Simulation summary

Task: estimate the SevenNet-0 (machine-learned potential) result for monoclinic Na9Ag3Sb4O16 in P2.
Answer: unit cell volume (Z = 1) 430.6 Å³

Task: estimate the MACE-MPA-0 (machine-learned potential) result for BaNi3Ag2 in P6/mmm.
Answer: unit cell volume 111.7 Å³ and number of formula units Z 1